When Zr$_4$Al$_2$CN (P$\bar{3}$m1) is calculated with DFT (r2SCAN), the lowest zone-centre optic mode frequency (negative when imaginary) is 74.03 1/cm.
We ran DFT (PBEsol) on RhCuH$_2$ (R$\bar{3}$m) and found that its resistivity ρ at 300 K is 12.8 uOhm cm.